## monoclinic Ta4CN (C2/m)
r2SCAN results
remark: without LO-TO splitting
highest-frequency Γ mode without LO–TO splitting: 663 cm-1

## tetragonal KCoO2 (P4/nmm), under biaxial strain of +1% in the (001) plane
PET-OMat-S (machine-learned potential) results
remark: not the ground state; without LO-TO splitting
highest-frequency Γ mode without LO–TO splitting: 749 cm-1

## cubic Sr4P2Te (Fd-3m)
r2SCAN+rVV10 results
remark: without LO-TO splitting
highest-frequency Γ mode without LO–TO splitting: 279 cm-1

## In2TeSe (P-6m2)
r2SCAN+D3(BJ) results
remark: without LO-TO splitting
highest-frequency Γ mode without LO–TO splitting: 216 cm-1